First-principles data

BaAgAs in P63/mmc was studied in r2SCAN+rVV10, where its average on-site force constant of Ba equals 63 N/m, its average on-site force constant of Ag equals 64 N/m and its average on-site force constant of As equals 89 N/m.
Ba2GdInSe5 in Cmc21 was studied in r2SCAN+rVV10, where its average on-site force constant of Ba equals 68 N/m, its average on-site force constant of Gd equals 118 N/m, its average on-site force constant of In equals 136 N/m and its average on-site force constant of Se equals 88 N/m.
Within r2SCAN, Bi₂GdO₄I in P4/mmm is found to have an average on-site force constant of Gd of 178 N/m, an average on-site force constant of Bi of 195 N/m, an average on-site force constant of O of 142 N/m and an average on-site force constant of I of 41 N/m.
Within r2SCAN+rVV10, GaCsS₃ in P2₁/c is found to have an average on-site force constant of Cs of 22 N/m, an average on-site force constant of Ga of 202 N/m and an average on-site force constant of S of 142 N/m.
Within r2SCAN, Ca3AlAs3 in Pnma is found to have an average on-site force constant of Ca of 74 N/m, an average on-site force constant of Al of 128 N/m and an average on-site force constant of As of 107 N/m.
Within r2SCAN, potassium closo-dodecaborate in Fm3̄ is found to have an average on-site force constant of K of 21 N/m, an average on-site force constant of B of 446 N/m and an average on-site force constant of H of 152 N/m.
Sc₂SrF₈ in C2/m was studied in r2SCAN, where its average on-site force constant of Sr equals 97 N/m, its average on-site force constant of Sc equals 260 N/m and its average on-site force constant of F equals 120 N/m.
VCrO₃ in R3̄ was studied in r2SCAN+U, where its average on-site force constant of Cr equals 345 N/m, its average on-site force constant of V equals 303 N/m and its average on-site force constant of O equals 226 N/m.
MoEuO₄F in P2₁/c was studied in r2SCAN, where its average on-site force constant of Eu equals 203 N/m, its average on-site force constant of Mo equals 926 N/m, its average on-site force constant of O equals 251 N/m and its average on-site force constant of F equals 92 N/m.
Within r2SCAN, Bi₂TmO₄Cl in P4/mmm is found to have an average on-site force constant of Tm of 187 N/m, an average on-site force constant of Bi of 231 N/m, an average on-site force constant of O of 166 N/m and an average on-site force constant of Cl of 32 N/m.
barium magnesium fluoride in Cmc2₁ was studied in r2SCAN, where its average on-site force constant of Ba equals 113 N/m, its average on-site force constant of Mg equals 200 N/m and its average on-site force constant of F equals 94 N/m.
Within r2SCAN, Sc2In4O9 in P-3c1 is found to have an average on-site force constant of Sc of 242 N/m, an average on-site force constant of In of 261 N/m and an average on-site force constant of O of 184 N/m.
yttrium platinum borocarbide in I4/mmm was studied in r2SCAN, where its average on-site force constant of Y equals 78 N/m, its average on-site force constant of Pt equals 247 N/m, its average on-site force constant of B equals 221 N/m and its average on-site force constant of C equals 367 N/m.
I2O5 in P21/c was studied in r2SCAN+rVV10, where its average on-site force constant of I equals 524 N/m and its average on-site force constant of O equals 201 N/m.
Fe₂Sr₃O₅Br₂ in I4/mmm was studied in r2SCAN+U+rVV10, where its average on-site force constant of Sr equals 109 N/m, its average on-site force constant of Fe equals 269 N/m, its average on-site force constant of O equals 162 N/m and its average on-site force constant of Br equals 61 N/m.
BeCsF₃ in Pnma was studied in r2SCAN, where its average on-site force constant of Cs equals 36 N/m, its average on-site force constant of Be equals 301 N/m and its average on-site force constant of F equals 139 N/m.
Within r2SCAN, calcite-type magnesium carbonate is found to have an average on-site force constant of Mg of 153 N/m, an average on-site force constant of C of 937 N/m and an average on-site force constant of O of 422 N/m.
Ti₂O₉P₂ in P1̄ was studied in r2SCAN, where its average on-site force constant of Ti equals 477 N/m, its average on-site force constant of P equals 976 N/m and its average on-site force constant of O equals 342 N/m.
Ca₅SrS₆ in C2/m was studied in r2SCAN, where its average on-site force constant of Sr equals 105 N/m, its average on-site force constant of Ca equals 85 N/m and its average on-site force constant of S equals 90 N/m.
VTl₂Br₂Cl₄ in C2/m was studied in r2SCAN+U+rVV10, where its average on-site force constant of Tl equals 19 N/m, its average on-site force constant of V equals 194 N/m, its average on-site force constant of Br equals 65 N/m and its average on-site force constant of Cl equals 73 N/m.
witherite (barium carbonate) in Pnma was studied in r2SCAN, where its average on-site force constant of Ba equals 103 N/m, its average on-site force constant of C equals 875 N/m and its average on-site force constant of O equals 366 N/m.
Within r2SCAN, cubic zirconium oxysulfide is found to have an average on-site force constant of Zr of 272 N/m, an average on-site force constant of O of 198 N/m and an average on-site force constant of S of 147 N/m.
Within r2SCAN+rVV10, Cr₃Te₄ in C2/m is found to have an average on-site force constant of Cr of 104 N/m and an average on-site force constant of Te of 100 N/m.
magnesium metagermanate in P2₁/m was studied in r2SCAN+rVV10, where its average on-site force constant of Mg equals 195 N/m, its average on-site force constant of Ge equals 592 N/m and its average on-site force constant of O equals 279 N/m.
sodium iron phosphate in Pnma was studied in r2SCAN+U, where its average on-site force constant of Na equals 76 N/m, its average on-site force constant of Fe equals 145 N/m, its average on-site force constant of P equals 996 N/m and its average on-site force constant of O equals 326 N/m.
monoclinic indium monoselenide was studied in r2SCAN+rVV10, where its average on-site force constant of In equals 112 N/m and its average on-site force constant of Se equals 105 N/m.
Within r2SCAN, ThCr2Si2-type Co₂ScSi₂ is found to have an average on-site force constant of Sc of 95 N/m, an average on-site force constant of Co of 250 N/m and an average on-site force constant of Si of 238 N/m.
MgGd₂Na₂Si₄O₁₂F₂ in P2₁/c was studied in r2SCAN, where its average on-site force constant of Na equals 40 N/m, its average on-site force constant of Gd equals 248 N/m, its average on-site force constant of Mg equals 194 N/m, its average on-site force constant of Si equals 740 N/m, its average on-site force constant of O equals 318 N/m and its average on-site force constant of F equals 108 N/m.
AlAg₂Te₃ in Cc was studied in r2SCAN+rVV10, where its average on-site force constant of Ag equals 65 N/m, its average on-site force constant of Al equals 123 N/m and its average on-site force constant of Te equals 110 N/m.
PtMnGeO₆ in P3̄1c was studied in r2SCAN+U, where its average on-site force constant of Mn equals 309 N/m, its average on-site force constant of Pt equals 742 N/m, its average on-site force constant of Ge equals 369 N/m and its average on-site force constant of O equals 255 N/m.
HfCu₂Te₃ in C2/m was studied in r2SCAN, where its average on-site force constant of Cu equals 68 N/m, its average on-site force constant of Hf equals 152 N/m and its average on-site force constant of Te equals 120 N/m.
Within r2SCAN+rVV10, wurtzite magnesium selenide in P6₃mc is found to have an average on-site force constant of Mg of 99 N/m and an average on-site force constant of Se of 113 N/m.